Simulation summary

Compound	Space group	System	Method	Remark	Result
orthorhombic GaNaSeTe	No. 24	-	r2SCAN	-	E_f -0.86 eV atom⁻¹
chalcopyrite copper gallium telluride	No. 122	N(Te) defect	HSE06	-	(0/-1) acceptor level above the valence band 0.03 eV; (0/-1) acceptor level below the conduction band 1.37 eV
trigonal Ta4CoMg6LiO18	No. 143	(10-12) face, no spin	r2SCAN+rVV10	may be polar	specific surface energy 1.73 J/m²
monoclinic sodium cobalt phosphate	No. 14	-	r2SCAN+U	-	elastic shear modulus 19.7 GPa; Young's modulus of elasticity 52.3 GPa; Poisson's coefficient ν 0.33; density ρ 3.04 g/cc; bulk modulus −V(∂P/∂V) 48.4 GPa; A_U 0.43
monoclinic AuTe2Br	No. 8	-	r2SCAN+rVV10	-	onset of interband transitions 0.54 eV; solar absorptance of an opaque sample 53 %; visible transmittance T_vis at a film thickness of 10 nm 29 %; hyperbolic spectral bandwidth Δ(ħω) 0.56 eV; interband ε_2 averaged over 800–2500 nm 9.9
cubic IrMgLi2	No. 215	-	r2SCAN	-	number of electrons in occupied 5d states per Ir atom 8.8; occupied Ir 5d band center relative to the Fermi level -1.53 eV
tetragonal In5RhPa	No. 123	-	r2SCAN	-	Pa 6d contribution to N(E_F) in states per eV per Pa atom 0.37; Pa 5f contribution to N(E_F) in states per eV per Pa atom 2.16; Rh 4d contribution to N(E_F) in states per eV per Rh atom 0.27; In 5s contribution to N(E_F) in states per eV per In atom 0.040; In 5p contribution to N(E_F) in states per eV per In atom 0.21
triclinic WLaSrBaO6	No. 2	-	r2SCAN+U	-	O a-axis RMS displacement at 298 K 0.110 angstrom; rms displacement u_rms of O along [010] at T = 298 K 0.110 angstrom; u_rms,∥c(O, 298 K) 0.112 angstrom
cubic TcTa	No. 221	-	r2SCAN	-	elastic shear modulus 142 GPa; Young's modulus of elasticity 364 GPa
cubic Ir3Fe	No. 221	-	r2SCAN	-	minimum anti-site pair energy 0.14 eV
rhombohedral In4HgP4S	No. 160	F(S) defect	HSE06	-	(+1/0) donor level above the valence band 1.17 eV; (+1/0) donor level below the conduction band 0.00 eV
L12 Pt3In	Pm-3m	(111) surface, 11.5 Å film	r2SCAN	-	average nearest-neighbor distance 2.796 angstrom; distance between the top and bottom atomic planes of the slab 9.552 angstrom; minimum nearest-neighbour distance 2.778 angstrom
rhombohedral Fe6MgGe4	No. 166	-	r2SCAN	-	mean atomic volume 13.6 A^3/atom
tetragonal Zn3AuLa4	No. 123	-	r2SCAN	-	bare intraband plasma frequency ħω_p 3.87 eV; unscreened plasma energy (minimum over polarisation directions) 2.95 eV; lowest plasmon energy 11.76 eV; plasmonic figure of merit −ε′/ε″ at 633 nm 0.28; solar absorptance of an opaque sample 37 %; visible transmittance T_vis at a film thickness of 10 nm 23 %
MgPt2Ni	Cmmm	-	PBEsol+DMFT	-	theoretical bandgap 0.00 eV
YH2Cl	P6/mmm	neutral Cl vacancy, 32-atom cell	PBEsol	doubtful	total spin moment m_s of the cell 0.077 μ_B; maximum local spin moment 0.007 μ_B
monoclinic CeCo2CmO6	No. 4	-	r2SCAN+U	-	Cm 6d electron count per atom (filled states) 1.2; mean energy of filled Cm 6d states referenced to the top of the valence band -3.55 eV; Cm 5f electron count per atom (filled states) 7.1; mean energy of filled Cm 5f states referenced to the top of the valence band -1.02 eV; number of electrons in occupied 2p states per O atom 4.9; band center ε_2p − E_VBM of occupied O states -2.98 eV
monoclinic Ga2Ag2SeS3	No. 5	Co(Ga) defect	r2SCAN, against HSE06's band edges	-	energy of the defect's acceptor level (E_VBM = 0) 0.80 eV; deepest defect energy level (above the VBM or below the CBM, whichever is closer) 0.80 eV; defect emission peak energy 1.08 eV; classical carrier capture barrier ΔE_b 2.01 eV
tetragonal AgPt9Rh2	No. 123	-	r2SCAN+SOC	-	magnetocrystalline anisotropy K 0.95 MJ/m³
tetragonal Ag2CuMg3	No. 123	-	r2SCAN	-	Cu 3d contribution to N(E_F) in states per eV per Cu atom 0.050; Ag 4d contribution to N(E_F) in states per eV per Ag atom 0.024
rhombohedral Ge2TeSe	No. 166	-	HSE06	-	theoretical bandgap 0.48 eV
orthorhombic Zr3S	No. 63	-	r2SCAN	-	ρλ along the worst axis 28.5 ×10⁻¹⁶ Ω m²
orthorhombic WTb3B7	No. 63	-	r2SCAN	-	bulk modulus 177 GPa
orthorhombic CuSb	No. 63	-	r2SCAN	-	Im ε_inter at ħω = 0.5 eV 80; Im ε_inter at ħω = 0.75 eV 34; Im ε_inter at ħω = 1 eV 15; Im ε_inter at ħω = 1.25 eV 14; Im ε_inter at ħω = 1.5 eV 13; Im ε_inter at ħω = 2 eV 10
AgGa4Sn	C2/m	-	r2SCAN	-	shortest Ag–Ga bond length 2.60 angstrom; shortest Ga–Sn bond length 2.80 angstrom
monoclinic PuU3Tl4O12	No. 12	-	r2SCAN+U	-	convex hull distance ΔE_hull 36 meV atom⁻¹; density ρ 10.01 g/cc
tetragonal RuCr4	No. 87	-	WC	-	mean density of states in a window of roughly ±0.2 eV centred on E_F 1.166 states/eV per atom
Ag3FeBr2F6	C2	-	r2SCAN+U	-	mean atoms-in-molecules (AIM) basin volume for Ag 17.6 Å^3; mean atoms-in-molecules (AIM) basin volume for Fe 7.3 Å^3; mean atoms-in-molecules (AIM) basin volume for Br 29.0 Å^3; mean atoms-in-molecules (AIM) basin volume for F 14.9 Å^3
CuAu-ordered GaAlAs2	P-4m2	-	r2SCAN	-	E_f -0.54 eV atom⁻¹
triclinic titanous sulfate	No. 2	-	r2SCAN+U	-	average vibrational frequency of the titanium atoms 287 cm⁻¹; average vibrational frequency of the sulfur atoms 696 cm⁻¹; average vibrational frequency of the oxygen atoms 511 cm⁻¹
3R-copper indium oxide	-	small electron polaron	r2SCAN	no self-trapped carrier was found	polaron binding energy 0.00 eV
Y6BiSe5	C2/m	-	r2SCAN+rVV10	-	mean Bader effective charge Q_B of Y 1.69 e; mean Bader effective charge Q_B of Bi -1.76 e; mean Bader effective charge Q_B of Se -1.67 e